We ran r2SCAN+rVV10 on GaSbTeZn (R3m, #160) and found that its net magnetization is 0.00 Bohr magnetons per atom.